When LaAu3Al4 [P4/mmm] is calculated with DFT (r2SCAN), the states at the Fermi level per eV per atom of its element (La 5d) is 0.84, the states at the Fermi level per eV per atom of its element (La 4f) is 0.12, the states at the Fermi level per eV per atom of its element (Au 5d) is 0.082 and the states at the Fermi level per eV per atom of its element (Al 3p) is 0.40.
We ran DFT (r2SCAN) on Ba3Sc2Cr2As2O5 [I4/mmm] and found that its states at the Fermi level per eV per atom of its element (Ba 5d) is 0.11, its states at the Fermi level per eV per atom of its element (Sc 3d) is 0.020, its states at the Fermi level per eV per atom of its element (Cr 3d) is 1.23, its states at the Fermi level per eV per atom of its element (As 4s) is 0.024, its states at the Fermi level per eV per atom of its element (As 4p) is 0.65 and its states at the Fermi level per eV per atom of its element (O 2p) is 0.018.
When orthorhombic Nd3Tl5 [Cmcm, #63] is calculated with DFT (r2SCAN), the states at the Fermi level per eV per atom of its element (Nd 5d) is 0.79, the states at the Fermi level per eV per atom of its element (Tl 6s) is 0.028 and the states at the Fermi level per eV per atom of its element (Tl 6p) is 0.30.
When hcp Ho [P63/mmc] is calculated with DFT (r2SCAN), the states at the Fermi level per eV per atom of its element (Ho 5d) is 0.76.
We ran DFT (r2SCAN) on tetragonal Hf4NiZn3 [P4/mmm, #123] and found that its states at the Fermi level per eV per atom of its element (Hf 5d) is 0.69, its states at the Fermi level per eV per atom of its element (Ni 3d) is 0.60 and its states at the Fermi level per eV per atom of its element (Zn 3d) is 0.010.
When cubic CaLaPtAu [F-43m, #216] is calculated with DFT (r2SCAN), the states at the Fermi level per eV per atom of its element (Ca 3d) is 0.28, the states at the Fermi level per eV per atom of its element (La 5d) is 1.03, the states at the Fermi level per eV per atom of its element (La 4f) is 0.082, the states at the Fermi level per eV per atom of its element (Pt 5d) is 0.19 and the states at the Fermi level per eV per atom of its element (Au 5d) is 0.078.
When monoclinic Nb4Cr2Ga3C3 [C2/c, #15] is calculated with DFT (r2SCAN), the states at the Fermi level per eV per atom of its element (Nb 4d) is 0.43, the states at the Fermi level per eV per atom of its element (Cr 3d) is 0.67, the states at the Fermi level per eV per atom of its element (Ga 4s) is 0.020, the states at the Fermi level per eV per atom of its element (Ga 4p) is 0.094 and the states at the Fermi level per eV per atom of its element (C 2p) is 0.063.
When BaMg2AgGa [I4mm] is calculated with DFT (r2SCAN), the states at the Fermi level per eV per atom of its element (Ba 5d) is 1.14, the states at the Fermi level per eV per atom of its element (Ag 4d) is 0.036, the states at the Fermi level per eV per atom of its element (Ga 4s) is 0.041 and the states at the Fermi level per eV per atom of its element (Ga 4p) is 1.17.
When rhombohedral ScHf2Ru4Al [R-3m, #166] is calculated with DFT (r2SCAN), the states at the Fermi level per eV per atom of its element (Sc 3d) is 0.26, the states at the Fermi level per eV per atom of its element (Hf 5d) is 0.41, the states at the Fermi level per eV per atom of its element (Ru 4d) is 0.40 and the states at the Fermi level per eV per atom of its element (Al 3p) is 0.27.
When orthorhombic La4Ga3Ge [Pmm2, #25] is calculated with DFT (r2SCAN), the states at the Fermi level per eV per atom of its element (La 5d) is 0.78, the states at the Fermi level per eV per atom of its element (La 4f) is 0.060, the states at the Fermi level per eV per atom of its element (Ga 4s) is 0.012, the states at the Fermi level per eV per atom of its element (Ga 4p) is 0.37, the states at the Fermi level per eV per atom of its element (Ge 4s) is 0.008 and the states at the Fermi level per eV per atom of its element (Ge 4p) is 0.13.
When orthorhombic CuAu3In [Pmmn, #59] is calculated with DFT (r2SCAN), the states at the Fermi level per eV per atom of its element (Cu 3d) is 0.12, the states at the Fermi level per eV per atom of its element (Au 5d) is 0.11, the states at the Fermi level per eV per atom of its element (In 5s) is 0.13 and the states at the Fermi level per eV per atom of its element (In 5p) is 0.48.
When orthorhombic Ca2Ag5Al4 [Fmmm, #69] is calculated with DFT (r2SCAN), the states at the Fermi level per eV per atom of its element (Ca 3d) is 0.46, the states at the Fermi level per eV per atom of its element (Ag 4d) is 0.055 and the states at the Fermi level per eV per atom of its element (Al 3p) is 0.46.
We ran DFT (r2SCAN) on tetragonal GdNi4P2 [P42/mnm, #136] and found that its states at the Fermi level per eV per atom of its element (Gd 5d) is 0.51, its states at the Fermi level per eV per atom of its element (Gd 4f) is 0.037, its states at the Fermi level per eV per atom of its element (Ni 3d) is 0.88 and its states at the Fermi level per eV per atom of its element (P 3p) is 0.40.
We ran DFT (r2SCAN) on tetragonal La2Ag3In4Ga [P-4m2, #115] and found that its states at the Fermi level per eV per atom of its element (Ga 4p) is 0.20.
We ran DFT (r2SCAN) on niobium tin carbide MAX phase and found that its states at the Fermi level per eV per atom of its element (Nb 4d) is 0.62, its states at the Fermi level per eV per atom of its element (Sn 5s) is 0.045, its states at the Fermi level per eV per atom of its element (Sn 5p) is 0.20 and its states at the Fermi level per eV per atom of its element (C 2p) is 0.095.
We ran DFT (r2SCAN) on Ta6NiGa2 [P-62m] and found that its states at the Fermi level per eV per atom of its element (Ta 5d) is 0.59, its states at the Fermi level per eV per atom of its element (Ni 3d) is 0.50, its states at the Fermi level per eV per atom of its element (Ga 4s) is 0.006 and its states at the Fermi level per eV per atom of its element (Ga 4p) is 0.11.
When orthorhombic Pd2Cu3Au3 [Immm, #71] is calculated with DFT (r2SCAN), the states at the Fermi level per eV per atom of its element (Pd 4d) is 0.49, the states at the Fermi level per eV per atom of its element (Cu 3d) is 0.13 and the states at the Fermi level per eV per atom of its element (Au 5d) is 0.12.
When TaNb2B6 [P6/mmm] is calculated with DFT (r2SCAN), the states at the Fermi level per eV per atom of its element (Ta 5d) is 0.59, the states at the Fermi level per eV per atom of its element (Nb 4d) is 0.83 and the states at the Fermi level per eV per atom of its element (B 2p) is 0.13.
When monoclinic BaPd3Bi2 [C2/m, #12] is calculated with DFT (r2SCAN), the states at the Fermi level per eV per atom of its element (Ba 5d) is 0.37, the states at the Fermi level per eV per atom of its element (Pd 4d) is 0.36, the states at the Fermi level per eV per atom of its element (Bi 6s) is 0.031 and the states at the Fermi level per eV per atom of its element (Bi 6p) is 0.59.
We ran DFT (r2SCAN) on tetragonal GdPtSi [I41md, #109] and found that its states at the Fermi level per eV per atom of its element (Gd 5d) is 0.62, its states at the Fermi level per eV per atom of its element (Gd 4f) is 0.038, its states at the Fermi level per eV per atom of its element (Pt 5d) is 0.23 and its states at the Fermi level per eV per atom of its element (Si 3p) is 0.48.
When orthorhombic Ba2Ge3 [Cmcm, #63] is calculated with DFT (r2SCAN), the states at the Fermi level per eV per atom of its element (Ba 5d) is 0.43, the states at the Fermi level per eV per atom of its element (Ge 4s) is 0.15 and the states at the Fermi level per eV per atom of its element (Ge 4p) is 0.44.
When tetragonal HfAl8 [I4/mmm, #139] is calculated with DFT (r2SCAN), the states at the Fermi level per eV per atom of its element (Hf 5d) is 0.97 and the states at the Fermi level per eV per atom of its element (Al 3p) is 0.27.
When trigonal CaPdAsO6 [P312, #149] is calculated with DFT (r2SCAN), the states at the Fermi level per eV per atom of its element (Ca 3d) is 0.033, the states at the Fermi level per eV per atom of its element (Pd 4d) is 0.94, the states at the Fermi level per eV per atom of its element (As 4s) is 0.006, the states at the Fermi level per eV per atom of its element (As 4p) is 0.018 and the states at the Fermi level per eV per atom of its element (O 2p) is 0.57.
When orthorhombic Y2Ru2Ir3B4 [Fmmm, #69] is calculated with DFT (r2SCAN), the states at the Fermi level per eV per atom of its element (Y 4d) is 0.41, the states at the Fermi level per eV per atom of its element (Ru 4d) is 1.25, the states at the Fermi level per eV per atom of its element (Ir 5d) is 0.36 and the states at the Fermi level per eV per atom of its element (B 2p) is 0.25.